First-principles data

r2SCAN predicts that MnNi₂Pt₉ in #123 has a magnetisation of 0.55 T.
r2SCAN gives Magnéli phase V₄O₇ a magnetisation of 0.64 T and a spin polarisation at Fermi level of 100 %.
r2SCAN predicts that FeCo₃ in #123 has a magnetisation of 2.23 T and a spin polarisation at Fermi level of -58 %.
r2SCAN gives Fe₂TiO₅ in #15 a magnetisation of 0.00 T and a lead of parallel spins over the best other order of -237 meV per magnetic atom.
r2SCAN predicts that MnPt₁₂Sn₃ in #123 has a magnetisation of 0.24 T and a spin polarisation at Fermi level of 6 %.
r2SCAN gives Ni₇Rh₂Cu in #2 a magnetisation of 0.71 T and a spin polarisation at Fermi level of -68 %.
r2SCAN gives Na₂PuTiSe₄ in #10 a magnetisation of 0.37 T and a spin polarisation at Fermi level of 100 %.
r2SCAN gives ZrTi4Fe5 in P4/mmm a magnetisation of 0.26 T and a spin polarisation at Fermi level of -20 %.
r2SCAN gives NiPd₂ in #71 a magnetisation of 0.45 T.
r²SCAN+U gives RbCoSbF₆ in #143 a magnetisation of 0.23 T.
r2SCAN predicts that Eu₂GeRuO₈ in #1 has a magnetisation of 1.08 T.
r2SCAN gives K₃SrAm₂O₆ in #12 a magnetisation of 0.62 T and a spin polarisation at Fermi level of 100 %.
r2SCAN predicts that NpB₂ in #191 has a magnetisation of 0.97 T and a spin polarisation at Fermi level of 31 %. Measurements on it find a saturation moment per atom of 0.1 μB (AlB2 type, approximate, magnetization).
r2SCAN predicts that La₈GaSn₂ in #12 has a magnetisation of 0.032 T and a spin polarisation at Fermi level of 13 %.
r2SCAN predicts that Ta₃Cr₂Ru in #123 has a magnetisation of 0.11 T and a spin polarisation at Fermi level of -45 %.
r2SCAN predicts that Ti₃Ni₃Ge₂Si in #189 has a magnetisation of 0.030 T and a spin polarisation at Fermi level of -36 %.
r2SCAN gives MnCrVSe₄ in #8 a magnetisation of 0.82 T and a spin polarisation at Fermi level of 100 %.
r2SCAN gives Mo6Co6C in Fd-3m a magnetisation of 0.69 T and a spin polarisation at Fermi level of -42 %.
r²SCAN+U predicts that Fr₂LiMn₃F₁₂ in #148 has a magnetisation of 0.50 T.
r2SCAN gives Nb₂FePd in #123 a magnetisation of 0.27 T and a spin polarisation at Fermi level of 24 %.
r2SCAN predicts that Pt₅Ag in #123 has a magnetisation of 0.090 T and a spin polarisation at Fermi level of -8 %.
r2SCAN gives TiVMnFe in #216 a magnetisation of 0.23 T and a spin polarisation at Fermi level of -8 %.
r²SCAN+U gives Tl3PuBr6 in P21/c a magnetisation of 0.16 T.
r2SCAN gives Ba₅CaMg₃ in #193 a magnetisation of 0.025 T and a spin polarisation at Fermi level of -12 %.